First-principles data

r²SCAN with HSE06 band edges predicts that the S vacancy in ScInS2 [No. 166] (at the defect's most favorable μ limit) has a formation energy with Fermi level in mid gap of 1.82 eV.
r²SCAN with HSE06 band edges gives Ni on Zn's site in zinc-blende ZnSe [F-43m] (in the growth that favours it most) (remark: further charges may be stable) a formation energy with Fermi level in mid gap of 0.45 eV.
r²SCAN with HSE06 band edges predicts that an interstitial Li atom in diamond-cubic Ge (at the defect's most favorable μ limit) has a formation energy with Fermi level in mid gap of 0.68 eV.
r²SCAN with HSE06 band edges predicts that Ge substituting for Sb in half-Heusler HfCoSb (at the defect's most favorable μ limit) has a formation energy with Fermi level in mid gap of 0.18 eV.
r²SCAN with HSE06 band edges gives O substituting for P in Mg2Si2As3P [No. 5] (at the defect's most favorable μ limit) a formation energy with Fermi level in mid gap of 2.21 eV.
r²SCAN+rVV10 with HSE06 band edges gives the Hg vacancy in Hg2CdSe3 [No. 9] (at (0.0, 0.08, 0.0) on Wyckoff site 4a, growth optimized to form this defect) (remark: further charges may be stable) a formation energy with Fermi level in mid gap of 1.53 eV.
r²SCAN with HSE06 band edges predicts that C substituting for Bi in Zr2Pt2GaBi [No. 122] (at the defect's most favorable μ limit) has a formation energy with Fermi level in mid gap of 5.23 eV.
r²SCAN with HSE06 band edges predicts that an interstitial H atom in orthorhombic Ca3AsN (at the defect's most favorable μ limit) has a formation energy with Fermi level in mid gap of 0.69 eV.
r²SCAN with HSE06 band edges predicts that interstitial H in YAl3N4 [Cm] (in the growth that favours it most) (remark: further charges may be stable) has a formation energy with Fermi level in mid gap of 0.12 eV.
r²SCAN with HSE06 band edges gives S vacancy in ErCuS2 [Pnma] (site 4c at 0.3 0.25 0.26, in the growth that favours it most) (remark: further charges may be stable) a formation energy with Fermi level in mid gap of 3.30 eV.
r²SCAN+rVV10 with HSE06 band edges gives P on S's site in NbS3-I [P-1] (site 2i at 0.04 0.13 0.84, in the growth that favours it most) a formation energy with Fermi level in mid gap of 1.18 eV.
r²SCAN+rVV10 with HSE06 band edges predicts that the Cd vacancy in CdSnAsP [No. 24] (at the defect's most favorable μ limit) (remark: further charges may be stable) has a formation energy with Fermi level in mid gap of 2.03 eV.
r²SCAN+rVV10 with HSE06 band edges gives an interstitial H atom in chalcopyrite CuInTe2 (at the defect's most favorable μ limit) a formation energy with Fermi level in mid gap of 1.98 eV.
r²SCAN with HSE06 band edges gives a native F interstitial in CaSnF6 [No. 148] (at the defect's most favorable μ limit) a formation energy with Fermi level in mid gap of 0.79 eV.
r²SCAN with HSE06 band edges predicts that Ni substituting for Mg in MgBe2S3 [No. 9] (at the defect's most favorable μ limit) has a formation energy with Fermi level in mid gap of 0.18 eV.
r²SCAN+rVV10 with HSE06 band edges gives Te on the Zn site in defect chalcopyrite ZnGa2Te4 (at the defect's most favorable μ limit) a formation energy with Fermi level in mid gap of 1.50 eV.